{"compound": "Fe2AlSi", "space_group": "P4/mmm, No. 123", "method": "r²SCAN", "field gradient Vzz (Fe) [×10²¹ V/m²]": -0.16, "field gradient's asymmetry (Fe)": 0.00, "field gradient Vzz (Al) [×10²¹ V/m²]": 0.78, "field gradient's asymmetry (Al)": 0.00, "quadrupole coupling size (Al) [MHz]": 2.78, "highest NQR line (Al) [MHz]": 0.834}
{"compound": "SrBiAlS4", "space_group": "P21/m", "method": "r2SCAN+rVV10 shifted to the HSE06 gap", "refractive index at long wavelengths": 2.60, "electronic permittivity": 6.77, "refractive index at 589 nm": 2.83, "birefringence at long wavelengths": 0.144, "birefringence at 589 nm": 0.123, "onset of direct absorption at 1 per μm [eV]": 2.74}
{"compound": "CaBiSbO6", "space_group": "P-31c", "system": "at 600 K", "method": "r²SCAN", "median speed (heat carriers along the best direction) [km/s]": 2.3, "median lifetime (heat carriers along the best direction) [ps]": 6.5}
{"compound": "ZnAs2", "space_group": "P43212, No. 96", "system": "vacancy on the As sublattice (V_As), crystallographic site 8b, atomic coordinates (0.0, 0.98, 0.87)", "method": "HSE", "transition level above valence band (+1/0) [eV]": 0.61, "transition level below conduction band (+1/0) [eV]": 1.12, "transition level above valence band (0/-1) [eV]": 0.99, "transition level below conduction band (0/-1) [eV]": 0.74}
{"compound": "CrMo2Te2Se4", "space_group": "Pc, No. 7", "method": "r2SCAN+rVV10", "electrons per atom (filled shells, Te 5p)": 4.2, "band centre from the Fermi level (filled shells, Te 5p) [eV]": -3.23, "electrons per atom (filled shells, Se 4p)": 4.2, "band centre from the Fermi level (filled shells, Se 4p) [eV]": -3.87}
{"compound": "Mg2LuSbO6", "space_group": "C2/m, No. 12", "method": "r²SCAN", "volume [Å³/atom]": 11.8}
{"compound": "C4H8CuF2N2O2", "space_group": "P21/c, No. 14", "method": "r2SCAN+rVV10", "elastic constant (C44) [GPa]": 12.8, "elastic constant (C55) [GPa]": 13.4, "elastic constant (C66) [GPa]": 9.6, "elastic constant (C15) [GPa]": -6.8, "elastic constant (C25) [GPa]": -9.6, "elastic constant (C35) [GPa]": -6.3}
{"compound": "PtTe3", "space_group": "R-3m", "method": "r2SCAN+rVV10", "net magnetic moment [μB/atom]": 0.00}
{"compound": "SrCa2Rh", "space_group": "Pnma, No. 62", "method": "r²SCAN", "bulk modulus [GPa]": 29}
{"compound": "KLiCdS2", "space_group": "P3m1, No. 156", "method": "r²SCAN", "distance to the next valence band [eV]": 0.00}
{"compound": "Sr2AgAu4Sb3", "space_group": "P-4m2", "method": "r2SCAN+rVV10", "volume [Å³/atom]": 24.4}
{"compound": "MgHg2Zn2S5", "space_group": "C2221, No. 20", "method": "PET-OMat-S (machine-learned potential)", "lowest optical phonon at the zone centre (negative if imaginary) [cm⁻¹]": 22.23}
{"compound": "BaCaBi", "space_group": "P4/nmm", "method": "HSE", "elastic constant C33 [GPa]": 34.64, "elastic constant C44 [GPa]": 5.27, "Poisson's ratio (Hill average)": 0.292, "longitudinal speed of sound in a polycrystal [km/s]": 2.588, "transverse speed of sound in a polycrystal [km/s]": 1.402, "elastic Debye temperature [K]": 136.5}
{"compound": "GaHfHO3", "space_group": "Pbca", "method": "r²SCAN", "density [g/cm³]": 6.52, "cohesive energy [eV/atom]": 5.79}
{"compound": "La3Ni4Ga2", "space_group": "C2/m, No. 12", "system": "(100) surface, La-terminated, with Ni beneath", "method": "r²SCAN", "work function [eV]": 2.56}
{"compound": "Mg3RhPt2In3", "space_group": "P-62m, No. 189", "method": "r²SCAN", "field gradient Vzz (Mg) [×10²¹ V/m²]": -0.48, "field gradient's asymmetry (Mg)": 0.31, "quadrupole coupling size (Mg) [MHz]": 2.32, "highest NQR line (Mg) [MHz]": 0.683, "field gradient Vzz (Rh) [×10²¹ V/m²]": 4.55, "field gradient's asymmetry (Rh)": 0.00}
{"compound": "K2HgSnTe4", "space_group": "I-42m", "method": "r2SCAN+rVV10", "volume [Å³/atom]": 33.8}
{"compound": "Mg14NiSn", "space_group": "P-6m2, No. 187", "method": "r²SCAN", "reflectance (450 nm) [%]": 85, "reflectance (550 nm) [%]": 83, "reflectance (633 nm) [%]": 82, "reflectance (650 nm) [%]": 82}
{"compound": "Rb3Na2PbF9", "space_group": "P-3m1, No. 164", "method": "r²SCAN", "energy above hull [meV/atom]": 25, "cohesive energy [eV/atom]": 3.73, "density [g/cm³]": 4.38, "formation energy with spin-orbit coupling [eV/atom]": -2.707}
{"compound": "amorphous Si0.56Ge0.36Ca0.08O1.92", "method": "r2SCAN+rVV10", "remark": "a learned potential made the glass", "density [g/cm³]": 2.93}
{"compound": "BaInGa", "space_group": "P-6m2", "method": "r²SCAN", "reflectance (450 nm) [%]": 47, "reflectance (550 nm) [%]": 33, "reflectance (633 nm) [%]": 30, "reflectance (650 nm) [%]": 35}
{"compound": "NiAuBi2", "space_group": "P-3m1, No. 164", "method": "HSE", "calculated band gap [eV]": 0.00}
{"compound": "TeSe2", "space_group": "P1", "method": "r2SCAN+rVV10 shifted to the HSE06 gap", "refractive index at long wavelengths": 3.48, "electronic permittivity": 12.1, "refractive index at 589 nm": 4.78, "birefringence at long wavelengths": 0.954, "birefringence at 589 nm": 1.699, "onset of direct absorption at 1 per μm [eV]": 1.82}
{"compound": "CaMg4Te5", "space_group": "I4/mmm, No. 139", "method": "r2SCAN+rVV10", "net magnetic moment [μB/atom]": 0.00}
{"compound": "K3WF8", "space_group": "Cmc21", "method": "r2SCAN+U shifted to the HSE06 gap", "calculated onset above band gap [eV]": 1.61, "onset of direct absorption at 10 per μm [eV]": 6.22, "direct absorption at 589 nm [per μm]": 0.32, "efficiency of an ideal solar cell 0.5 μm thick by direct absorption [%]": 0.7}
{"compound": "TiNbNiAu", "space_group": "P4mm", "method": "r²SCAN", "elastic constant (C11) [GPa]": 248, "elastic constant (C12) [GPa]": 154, "elastic constant (C13) [GPa]": 139, "elastic constant (C33) [GPa]": 257, "elastic constant (C44) [GPa]": 95.0, "elastic constant (C66) [GPa]": 92.3}
{"compound": "Al3NPAs", "space_group": "P3m1, No. 156", "system": "at p = 4 GPa", "method": "r²SCAN", "change in volume [%]": -3.664}
{"compound": "CdSn7O8", "space_group": "P4mm, No. 99", "system": "Sb substituting for Sn (Sb_Sn) (site 1 of 7), substitution level 1/14", "method": "r2SCAN+D3(BJ)", "density of states within about 0.4 eV of the Fermi level [states/eV per atom]": 0.133}
{"compound": "Rb2IrBr5Cl", "space_group": "I4mm, No. 107", "method": "r2SCAN+rVV10", "nearest neighbours (Ir–Cl) [Å]": 2.35, "nearest neighbours (Ir–Br) [Å]": 2.47, "nearest neighbours (Rb–Br) [Å]": 3.61}
{"compound": "TiFe6Al6", "space_group": "Immm", "method": "r²SCAN", "largest atomic moment [μB]": 2.16, "magnetisation [T]": 0.80, "size of the spin polarisation at Fermi level [%]": 16, "lead of parallel spins over the best other order [meV per magnetic atom]": 28}
{"compound": "Sr2(CN2)Br2", "space_group": "C2/m, No. 12", "method": "HSE", "calculated band gap [eV]": 5.19}
{"compound": "Zn26SnTe27", "space_group": "Cm, No. 8", "method": "HSE", "calculated band gap with spin-orbit coupling [eV]": 2.01}